Computed values

| Formula | Space group | System | Functional | Result |
|---|---|---|---|---|
| zinc-blende GeSi | - | tungsten interstitial, defect formation energy minimized over growth conditions | r2SCAN with HSE06 band edges | formation energy (charge +3, Fermi level at VBM) 5.21 eV; formation energy (charge +2, Fermi level at VBM) 4.72 eV; formation energy (charge +1, Fermi level at VBM) 4.48 eV; formation energy (charge 0, Fermi level at VBM) 4.84 eV; formation energy (charge -1, Fermi level at VBM) 6.28 eV |
| Be2Sn2As3P | C2 | interstitial H, in the growth that favours it most | r2SCAN with HSE06 band edges | formation energy (charge +1, Fermi level at VBM) 1.16 eV; formation energy (charge 0, Fermi level at VBM) 2.31 eV; formation energy (charge -1, Fermi level at VBM) 2.90 eV |